First-principles data

1. ordered Zr0.2Ti0.8 in I4/m: PET-MAD-S 1.6 (machine-learned potential) unit cell volume (10 atoms) 189.0 Å³, volume per atom 18.90 Å³
2. Sr2WInO6 in Fm-3m: DFT (r2SCAN) cell volume (Z = 4) 541.3 Å³